DFT results

compound & space group & functional & result \\
\hline
Sr3Co2RuO9 (strontium cobalt ruthenium oxide) & P1, no. 1 & r2SCAN+U & energy above the convex hull 26 meV/atom; density of states at the Fermi energy 0.39 per eV per atom; unrenormalised electronic heat capacity coefficient 13.8 mJ/(mol K²); density 5.80 g cm⁻³ \\
Ti2IrIn intermetallic & P4/mmm, no. 123 & r2SCAN & energy above the convex hull 25 meV/atom; atomization energy per atom 5.33 eV atom⁻¹; density of states at the Fermi energy 0.83 per eV per atom; unrenormalised electronic heat capacity coefficient 7.80 mJ/(mol K²); density 9.78 g cm⁻³; heat of formation with spin-orbit effects included -0.612 eV atom⁻¹ \\
Y3RhAl3Ge2 & P-62m & r2SCAN & energy above the convex hull 0.0 meV/atom; atomization energy per atom 4.99 eV atom⁻¹; density of states at the Fermi energy 0.26 per eV per atom; unrenormalised electronic heat capacity coefficient 5.49 mJ/(mol K²); density 5.60 g cm⁻³ \\
Y3In4 intermetallic & R-3, no. 148 & r2SCAN & energy above the convex hull 37 meV/atom; atomization energy per atom 3.72 eV atom⁻¹; density of states at the Fermi energy 0.67 per eV per atom; unrenormalised electronic heat capacity coefficient 10.99 mJ/(mol K²); density 6.58 g cm⁻³ \\
Mn3CoPt12 intermetallic & P4/mmm, no. 123 & r2SCAN & energy above the convex hull 3 meV/atom; atomization energy per atom 5.58 eV atom⁻¹; density of states at the Fermi energy 0.76 per eV per atom; unrenormalised electronic heat capacity coefficient 28.6 mJ/(mol K²); density 17.94 g cm⁻³; heat of formation with spin-orbit effects included -0.394 eV atom⁻¹ \\
KAg2CuCl6 (potassium silver copper chloride) & P1, no. 1 & r2SCAN+rVV10 & energy above the convex hull 53 meV/atom; atomization energy per atom 2.91 eV atom⁻¹; density of states at the Fermi energy 0.30 per eV per atom; unrenormalised electronic heat capacity coefficient 7.2 mJ/(mol K²); density 3.66 g cm⁻³ \\
Y5AgGa4 intermetallic & P4/mmm, no. 123 & r2SCAN & energy above the convex hull 91 meV/atom; atomization energy per atom 4.07 eV atom⁻¹; density of states at the Fermi energy 0.52 per eV per atom; unrenormalised electronic heat capacity coefficient 12.3 mJ/(mol K²); density 6.02 g cm⁻³ \\
La2AgZn2 intermetallic & C2/m, no. 12 & r2SCAN & energy above the convex hull 25 meV/atom; atomization energy per atom 3.06 eV atom⁻¹; density of states at the Fermi energy 0.68 per eV per atom; unrenormalised electronic heat capacity coefficient 8.05 mJ/(mol K²); density 6.88 g cm⁻³ \\
VFeB4 & P6/mmm & r2SCAN & energy above the convex hull 96 meV/atom; atomization energy per atom 6.07 eV atom⁻¹; density of states at the Fermi energy 0.15 per eV per atom; unrenormalised electronic heat capacity coefficient 2.10 mJ/(mol K²); density 5.41 g cm⁻³ \\
Ba2AlSn2 & C2/m & r2SCAN & energy above the convex hull 64 meV/atom; atomization energy per atom 3.46 eV atom⁻¹; density of states at the Fermi energy 0.45 per eV per atom; unrenormalised electronic heat capacity coefficient 5.25 mJ/(mol K²); density 4.95 g cm⁻³; heat of formation with spin-orbit effects included -0.623 eV atom⁻¹ \\
TaNi2Ir intermetallic & Amm2, no. 38 & r2SCAN & energy above the convex hull 16 meV/atom; atomization energy per atom 6.58 eV atom⁻¹; density of states at the Fermi energy 0.28 per eV per atom; unrenormalised electronic heat capacity coefficient 2.68 mJ/(mol K²); density 15.54 g cm⁻³; heat of formation with spin-orbit effects included -0.486 eV atom⁻¹ \\
VFeCoSi & F-43m & r2SCAN & energy above the convex hull 33 meV/atom; atomization energy per atom 5.10 eV atom⁻¹; density of states at the Fermi energy 0.29 per eV per atom; unrenormalised electronic heat capacity coefficient 2.72 mJ/(mol K²); density 7.27 g cm⁻³ \\
Sc2PdGe2 (scandium palladium germanide) & C2/m, no. 12 & r2SCAN & energy above the convex hull 24 meV/atom; atomization energy per atom 4.90 eV atom⁻¹; density of states at the Fermi energy 0.49 per eV per atom; unrenormalised electronic heat capacity coefficient 5.80 mJ/(mol K²); density 6.25 g cm⁻³ \\
MnIrSb6 (manganese iridium antimonide) & C2/m, no. 12 & r2SCAN+rVV10 & energy above the convex hull 50 meV/atom; atomization energy per atom 3.68 eV atom⁻¹; density of states at the Fermi energy 0.33 per eV per atom; unrenormalised electronic heat capacity coefficient 6.16 mJ/(mol K²); density 7.91 g cm⁻³; heat of formation with spin-orbit effects included -0.197 eV atom⁻¹ \\
La2Pt3Al4Ge & P-4m2 & r2SCAN & energy above the convex hull 66 meV/atom; atomization energy per atom 5.38 eV atom⁻¹; density of states at the Fermi energy 0.52 per eV per atom; unrenormalised electronic heat capacity coefficient 12.2 mJ/(mol K²); density 8.79 g cm⁻³; heat of formation with spin-orbit effects included -1.054 eV atom⁻¹ \\
MnPt8Zn2 intermetallic & C2/m, no. 12 & r2SCAN & energy above the convex hull 52 meV/atom; atomization energy per atom 5.09 eV atom⁻¹; density of states at the Fermi energy 0.63 per eV per atom; unrenormalised electronic heat capacity coefficient 16.4 mJ/(mol K²); density 17.73 g cm⁻³; heat of formation with spin-orbit effects included -0.377 eV atom⁻¹ \\